Simulation summary

[r²SCAN+rVV10] orthorhombic GaSc3Si2TeZr in Cmcm: decomposition energy ΔE_d (compound minus competing phases) = 42 meV atom⁻¹, energy of cohesion = 5.18 eV/atom, density of states at the Fermi energy = 0.51 per eV per atom
[r2SCAN] Be3Ga8GeSi2B2As16 in P-4: decomposition energy ΔE_d (compound minus competing phases) = 47 meV atom⁻¹